Computed values

MnTi3Sn2(PO4)6 (R3)
functional: r2SCAN+U shifted to the HSE06 gap
n_∞: 1.87
electronic contribution to the dielectric constant: 3.49
refractive index at a wavelength of 589 nm: 1.92
long-wavelength birefringence: 0.026
double refraction for 589 nm light: 0.030
Abbe no.: 18

Fr2TcBr6 (Fm-3m)
functional: r2SCAN+rVV10 shifted to the HSE06 gap
n_∞: 2.03
electronic contribution to the dielectric constant: 4.14
refractive index at a wavelength of 589 nm: 2.16
Abbe no.: 8.5
direct optical absorption onset E_onset at 1 μm⁻¹: 2.98 eV
calculated offset of the absorption onset above the band gap: 0.19 eV

Ba2LuBiO6 (Fm-3m)
functional: r2SCAN shifted to the HSE06 gap
n_∞: 2.06
electronic contribution to the dielectric constant: 4.24
refractive index at a wavelength of 589 nm: 2.12
Abbe no.: 21
direct optical absorption onset E_onset at 1 μm⁻¹: 3.60 eV
calculated offset of the absorption onset above the band gap: 0.17 eV

Cs2UO2Se2 (C2/m)
functional: r2SCAN+rVV10 shifted to the HSE06 gap
n_∞: 2.13
electronic contribution to the dielectric constant: 4.55
refractive index at a wavelength of 589 nm: 2.40
long-wavelength birefringence: 0.369
double refraction for 589 nm light: 0.754
direct optical absorption onset E_onset at 1 μm⁻¹: 2.38 eV

ZrF4 (zirconium tetrafluoride) (P4_2/m)
functional: r2SCAN shifted to the HSE06 gap
n_∞: 1.60
electronic contribution to the dielectric constant: 2.57
refractive index at a wavelength of 589 nm: 1.61
long-wavelength birefringence: 0.007
double refraction for 589 nm light: 0.008
Abbe no.: 74
experiment: ZrF4 (monoclinic, C2/c): refractive index 1.59 (at 589 nm, single value)

CoMn2O6 (C2/m)
functional: r2SCAN+U+rVV10 shifted to the HSE06 gap
n_∞: 2.59
electronic contribution to the dielectric constant: 6.69
refractive index at a wavelength of 589 nm: 2.79
long-wavelength birefringence: 0.560
double refraction for 589 nm light: 0.660
Abbe no.: 9.2

KCa4(BO3)3 (Ama2)
functional: r2SCAN shifted to the HSE06 gap
n_∞: 1.71
electronic contribution to the dielectric constant: 2.91
refractive index at a wavelength of 589 nm: 1.72
long-wavelength birefringence: 0.032
double refraction for 589 nm light: 0.033
Abbe no.: 63

YAlF6 (Fm-3m)
functional: r2SCAN shifted to the HSE06 gap
n_∞: 1.36
electronic contribution to the dielectric constant: 1.85
refractive index at a wavelength of 589 nm: 1.37
Abbe no.: 110
direct optical absorption onset E_onset at 1 μm⁻¹: 10.26 eV
calculated offset of the absorption onset above the band gap: 0.69 eV

PbN2S2 (P2_12_12_1)
functional: r2SCAN+rVV10 shifted to the HSE06 gap
n_∞: 2.58
electronic contribution to the dielectric constant: 6.64
refractive index at a wavelength of 589 nm: 3.10
long-wavelength birefringence: 0.259
double refraction for 589 nm light: 0.634
direct optical absorption onset E_onset at 1 μm⁻¹: 2.03 eV

Cs2Li2PuO6 (R-3m)
functional: r2SCAN shifted to the HSE06 gap
n_∞: 1.94
electronic contribution to the dielectric constant: 3.77
refractive index at a wavelength of 589 nm: 2.03
long-wavelength birefringence: 0.014
double refraction for 589 nm light: 0.010
direct optical absorption onset E_onset at 1 μm⁻¹: 3.63 eV

Sb2F7 (P2_1/m)
functional: r2SCAN+rVV10 shifted to the HSE06 gap
n_∞: 1.64
electronic contribution to the dielectric constant: 2.70
refractive index at a wavelength of 589 nm: 1.67
long-wavelength birefringence: 0.072
double refraction for 589 nm light: 0.080
Abbe no.: 38

Cs2Pd2RhS4 (Fmmm)
functional: r2SCAN+rVV10 shifted to the HSE06 gap
n_∞: 2.53
electronic contribution to the dielectric constant: 6.39
refractive index at a wavelength of 589 nm: 2.52
long-wavelength birefringence: 0.227
double refraction for 589 nm light: 0.153
direct optical absorption onset E_onset at 1 μm⁻¹: 1.48 eV